At the PET-OMAD-S+D3(BJ) (machine-learned potential) level, BeHg4Se5 in I-4 shows a VRH shear modulus G of 17.27 GPa, a polycrystalline Young's modulus (Hill) of 47.20 GPa, a C11 of 75.80 GPa, a C12 of 46.29 GPa, a C13 of 53.08 GPa and a C33 of 74.29 GPa.